Simulation summary

Compound & Space group & Functional & Remark & Result \\
\hline
AgZn4In & F-43m, No. 216 & optPBE-vdW & doubtful & density of states within about 0.4 eV of the Fermi energy 0.363 states/eV per atom \\
BaNiUS4 & P-1, No. 2 & r2SCAN & - & electron mass in a direction 8° away from the perpendicular to the b–c plane 1.0 m₀; conduction-band effective mass at 2° to the b direction 5.8 m₀; m_e* (7° from [001]) 7.8 m₀ \\
LaIr2Sn2 & P2_1/m, No. 11 & r2SCAN & - & La 5d electron count per atom (filled states) 2.0; mean energy of the filled lanthanum 5d states measured from the Fermi level -2.69 eV; La 4f electron count per atom (filled states) 0.2; mean energy of the filled lanthanum 4f states measured from the Fermi level -1.81 eV; Ir 5d electron count per atom (filled states) 8.2; mean energy of the filled iridium 5d states measured from the Fermi level -2.65 eV \\
AgV2O6 & P-1 & r2SCAN & - & net magnetic moment μ 0.00 μ_B/atom \\